{"compound": "BaRhPtSn2", "space_group": "P4/nmm", "system": "119Sn Mössbauer spectrum", "method": "r²SCAN", "mean isomer shift δ with respect to CaSnO3 or SnO2 [mm/s]": 1.81}
{"compound": "Y2Cu2Sn3", "space_group": "Cmcm", "system": "119Sn Mössbauer spectrum", "method": "r²SCAN", "mean isomer shift δ with respect to CaSnO3 or SnO2 [mm/s]": 1.81}
{"compound": "Sr2Au3Sn4Bi", "space_group": "P-4m2", "system": "Mössbauer hyperfine parameters of 119Sn", "method": "r²SCAN", "mean isomer shift δ with respect to CaSnO3 or SnO2 [mm/s]": 2.15}
{"compound": "Dy3Cu4Sn4", "space_group": "Immm", "system": "Mössbauer hyperfine parameters of 119Sn", "method": "r²SCAN", "mean isomer shift δ with respect to CaSnO3 or SnO2 [mm/s]": 1.67}
{"compound": "PrCu2Sn2", "space_group": "P4/nmm", "system": "Mössbauer hyperfine parameters of 119Sn", "method": "r²SCAN", "mean isomer shift δ with respect to CaSnO3 or SnO2 [mm/s]": 1.80}
{"compound": "Ba2Ga2Sn3", "space_group": "C2/m", "system": "Mössbauer hyperfine parameters of 119Sn", "method": "r²SCAN", "mean isomer shift δ with respect to CaSnO3 or SnO2 [mm/s]": 2.24}
{"compound": "LaRuSn2", "space_group": "P2_1/m", "system": "Mössbauer hyperfine parameters of 119Sn", "method": "r²SCAN", "mean isomer shift δ with respect to CaSnO3 or SnO2 [mm/s]": 1.81}
{"compound": "LaYRu2Sn2", "space_group": "Cm", "system": "Mössbauer hyperfine parameters of 119Sn", "method": "r²SCAN", "mean isomer shift δ with respect to CaSnO3 or SnO2 [mm/s]": 1.80}
{"compound": "Mn2Sn3O8", "space_group": "C2/m", "system": "119Sn Mössbauer spectrum", "method": "r²SCAN", "mean isomer shift δ with respect to CaSnO3 or SnO2 [mm/s]": 0.24}
{"compound": "Dy3Co6Sn5", "space_group": "Immm", "system": "Mössbauer hyperfine parameters of 119Sn", "method": "r²SCAN", "mean isomer shift δ with respect to CaSnO3 or SnO2 [mm/s]": 1.70}
{"compound": "Sn2(SO4)F2·H2O", "space_group": "P2_1/c", "system": "Mössbauer hyperfine parameters of 119Sn", "method": "r2SCAN+rVV10", "mean isomer shift δ with respect to CaSnO3 or SnO2 [mm/s]": 3.77}
{"compound": "LiSn2F5", "space_group": "Cc", "system": "Mössbauer hyperfine parameters of 119Sn", "method": "r²SCAN", "mean isomer shift δ with respect to CaSnO3 or SnO2 [mm/s]": 3.66}